Simulation summary

Mn (space group P63/mmc), (0001) surface, 4.0 Å film; PBEsol+DMFT; linear specific heat coefficient γ 5.750 mJ/(mol K²)
CaMnO2 (space group Pmmn); r2SCAN+U; heat capacity at 50 K and constant volume 10.4 J/(mol K); heat capacity at 100 K and constant volume 36.8 J/(mol K); heat capacity at 200 K and constant volume 70.8 J/(mol K); heat capacity at 298 K and constant volume 84.4 J/(mol K); heat capacity at 600 K and constant volume 95.6 J/(mol K); heat capacity at 1000 K and constant volume 98.4 J/(mol K)
TeO₂F₂ (space group P2₁/c); r2SCAN+rVV10, quasi-harmonic to first order, at constant pressure, with the electrons' part, if any; r2SCAN-calculated heat capacity Cp at 300 K 93.0 J/(mol K)
CuGa₂ with 1 of 7 Cu atoms replaced by Fe and 3 of 14 Ga atoms by Bi; r2SCAN meta-GGA (remark: it fails the test of stability); relative volume of formation -7.46 %; energy of formation ΔEf 0.0478 eV/atom; E_hull (compound itself excluded from the hull) 0.12 eV/atom
NiIr₂Cu₃ (space group Pmmm); PBEsol+DMFT; linear specific heat coefficient γ 13.704 mJ/(mol K²)
Sc₃CoIn₃Ge₂ (space group P6̄2m); r2SCAN meta-GGA; energy above the ground-state hull 76 meV/atom; energy of cohesion 4.06 eV atom⁻¹; total DOS at the Fermi energy 0.30 per eV per atom; band value of the electronic specific heat coefficient 6.30 mJ/(mol K²); ρ 6.55 g/cc
Cd2OS (space group Cm); r2SCAN meta-GGA; 50 K vibrational entropy 23.6 J/(mol K); 100 K vibrational entropy 53.2 J/(mol K); 200 K vibrational entropy 99.6 J/(mol K); 298 K vibrational entropy 133.6 J/(mol K); 600 K vibrational entropy 199.2 J/(mol K); 1000 K vibrational entropy 249.2 J/(mol K)
CeNi₄Al (space group Cmmm); r2SCAN meta-GGA; energy above the ground-state hull 0.0 meV/atom; energy of cohesion 4.82 eV atom⁻¹; total DOS at the Fermi energy 1.00 per eV per atom; band value of the electronic specific heat coefficient 14.10 mJ/(mol K²); ρ 7.92 g/cc
Sr2Pd3Bi2 (space group C2/m); r2SCAN+rVV10; energy above the ground-state hull 95 meV/atom; energy of cohesion 3.84 eV atom⁻¹; total DOS at the Fermi energy 0.44 per eV per atom; band value of the electronic specific heat coefficient 7.28 mJ/(mol K²); ρ 8.85 g/cc; formation energy E_f calculated with spin–orbit coupling (SOC) -0.624 eV atom⁻¹
HfTi4N5 (space group I4/mmm); PBEsol+DMFT; linear specific heat coefficient γ 11.64 mJ/(mol K²)
K₂U₂SnSe₆ (space group C2/m); r2SCAN+rVV10; energy above the ground-state hull 5 meV/atom; energy of cohesion 4.42 eV atom⁻¹; total DOS at the Fermi energy 0.21 per eV per atom; band value of the electronic specific heat coefficient 5.5 mJ/(mol K²); ρ 5.42 g/cc; formation energy E_f calculated with spin–orbit coupling (SOC) -1.380 eV atom⁻¹
RuRhPt₂ (space group P4/mmm); DFT (PBEsol); lowest ω_opt(Γ) (< 0 if imaginary) 131.3 1/cm; linear CTE α_avg (300 K) 7.826 ppm/°C; Grüneisen coefficient at a temperature of 300 K 2.476; isobaric heat capacity at 300 K 101.00 J/(mol K); S(298.15 K) 140.60 J/(mol K)
Mg₂Pd₄SnBi (space group R3̄m); r2SCAN meta-GGA; energy above the ground-state hull 43 meV/atom; energy of cohesion 3.73 eV atom⁻¹; total DOS at the Fermi energy 0.33 per eV per atom; band value of the electronic specific heat coefficient 6.16 mJ/(mol K²); ρ 9.48 g/cc; formation energy E_f calculated with spin–orbit coupling (SOC) -0.527 eV atom⁻¹
La₆GeSb₂S₃ (space group C2/m); r2SCAN+rVV10; energy above the ground-state hull 52 meV/atom; energy of cohesion 5.57 eV atom⁻¹; total DOS at the Fermi energy 0.37 per eV per atom; band value of the electronic specific heat coefficient 10.4 mJ/(mol K²); ρ 5.87 g/cc; formation energy E_f calculated with spin–orbit coupling (SOC) -1.884 eV atom⁻¹
Sc3AsTe2 (space group R-3m); r2SCAN+rVV10, harmonic; upper-to-lower edge frequency ratio of the lowest phonon band gap (r2SCAN, 1 if no gap) 1.12; zero-point energy EZP from r2SCAN phonons 30.4 meV/atom; DFT (r2SCAN) vibrational entropy at T = 298 K 201.6 J/(mol K)
ScRu₂P₂ (space group I4/mmm); r2SCAN meta-GGA; energy above the ground-state hull 0.0 meV/atom; energy of cohesion 5.72 eV atom⁻¹; total DOS at the Fermi energy 0.36 per eV per atom; band value of the electronic specific heat coefficient 4.25 mJ/(mol K²); ρ 6.99 g/cc
Sc₄Nb₂In₃N₃ (space group C2/c); r2SCAN meta-GGA; energy above the ground-state hull 47 meV/atom; energy of cohesion 5.40 eV atom⁻¹; total DOS at the Fermi energy 0.24 per eV per atom; band value of the electronic specific heat coefficient 6.7 mJ/(mol K²); ρ 6.33 g/cc
cristobalite SiO₂ (space group P4₁2₁2); r2SCAN meta-GGA; 50 K vibrational entropy 3.9 J/(mol K); 100 K vibrational entropy 11.1 J/(mol K); 200 K vibrational entropy 27.9 J/(mol K); 298 K vibrational entropy 43.2 J/(mol K); 600 K vibrational entropy 80.7 J/(mol K); 1000 K vibrational entropy 114.3 J/(mol K) [measured: standard entropy 10.2 cal/(mol K) (α cristobalite, 298 K)]
Ca₆Ag₂Au (space group Immm); r2SCAN meta-GGA; energy above the ground-state hull 74 meV/atom; energy of cohesion 2.71 eV atom⁻¹; total DOS at the Fermi energy 0.81 per eV per atom; band value of the electronic specific heat coefficient 17.10 mJ/(mol K²); ρ 3.98 g/cc; formation energy E_f calculated with spin–orbit coupling (SOC) -0.305 eV atom⁻¹
TiGe2 (space group P6222); r2SCAN meta-GGA; 50 K vibrational entropy 5.7 J/(mol K); 100 K vibrational entropy 26.4 J/(mol K); 200 K vibrational entropy 65.1 J/(mol K); 298 K vibrational entropy 92.1 J/(mol K); 600 K vibrational entropy 142.5 J/(mol K); 1000 K vibrational entropy 180.3 J/(mol K)
Mg2NiRhP2 (space group Ibam); r2SCAN meta-GGA; energy above the ground-state hull 99 meV/atom; energy of cohesion 4.04 eV atom⁻¹; total DOS at the Fermi energy 0.48 per eV per atom; band value of the electronic specific heat coefficient 6.78 mJ/(mol K²); ρ 5.09 g/cc
LaCuSe₂ (space group C2/m); DFT (PBEsol); lowest ω_opt(Γ) (< 0 if imaginary) 60.42 1/cm; linear CTE α_avg (300 K) 11.59 ppm/°C; Grüneisen coefficient at a temperature of 300 K 1.188; isobaric heat capacity at 300 K 97.52 J/(mol K); S(298.15 K) 158.60 J/(mol K)
Ni₂AuGa₂ (space group P4/mbm); r2SCAN meta-GGA; energy above the ground-state hull 66 meV/atom; energy of cohesion 3.94 eV atom⁻¹; total DOS at the Fermi energy 0.40 per eV per atom; band value of the electronic specific heat coefficient 4.65 mJ/(mol K²); ρ 11.34 g/cc; formation energy E_f calculated with spin–orbit coupling (SOC) -0.259 eV atom⁻¹
Ni₂PtSn (space group P4/mmm); r2SCAN meta-GGA; energy above the ground-state hull 41 meV/atom; energy of cohesion 4.82 eV atom⁻¹; total DOS at the Fermi energy 0.36 per eV per atom; band value of the electronic specific heat coefficient 3.40 mJ/(mol K²); ρ 12.91 g/cc; formation energy E_f calculated with spin–orbit coupling (SOC) -0.251 eV atom⁻¹